First-principles data

r2SCAN+rVV10 predicts that hexagonal BeNiLa₂I (space group #187) has a reflectivity at 450 nm of 43 %, a reflectivity at 550 nm of 49 %, a reflectivity at 633 nm of 43 % and a reflectivity at 650 nm of 43 %. r²SCAN predicts that the 119Sn Mössbauer spectrum of orthorhombic Sn₃Cu₂Y₂ (space group #63) has an average Mössbauer isomer shift (IS) referenced to CaSnO₃ or SnO₂ of 1.81 mm/s. r²SCAN predicts that tetragonal SnGa₂Ni₉ (space group #123) has an absorptive part of the interband relative permittivity at 3 eV of 8.6 and an absorptive part of the interband relative permittivity at 5 eV of 7.7. r2SCAN shifted to the HSE06 gap gives rhombohedral MoBi₆O₁₂ (space group #148) a direct absorption edge (α = 1 μm⁻¹) of 3.03 eV, a calculated absorption onset relative to the band gap of 0.33 eV, a direct absorption edge (α = 10 μm⁻¹) of 3.18 eV, a 589 nm absorption coefficient due to k-conserving transitions of 0.00 per μm and a photovoltaic efficiency limit of a 0.5 μm film from direct optical transitions of 3.9 %. PBEsol predicts that hexagonal ordered KBeP₀.₅As₀.₅ (space group #187) has a lowest optical-branch frequency at the BZ center (negative for an imaginary mode) of 73.91 cm^-1. r²SCAN gives cubic Nb₃As (space group #223) a cell parameter a of 5.125 angstrom, a mass density of 8.726 g/cc and an average nearest-neighbor distance of 2.638 angstrom. r2SCAN+rVV10 predicts that amorphous Al₂O₃-B₂O₃-CaO-SiO₂ (27.2 mol% CaO, 24.8 mol% B₂O₃ and 12.8 mol% SiO₂, balance Al₂O₃) (remark: a learned potential made the glass) has a cv (harmonic, 500 K) of 1.02 J/g·K and a cv (harmonic, 600 K) of 1.09 J/g·K. mBEEF predicts that NbCo2Cu (space group Fm-3m) has a density of states N(E) averaged over approximately EF ± 0.2 eV of 0.331 states/eV per atom and an average vF of 3.189 10⁵ m/s.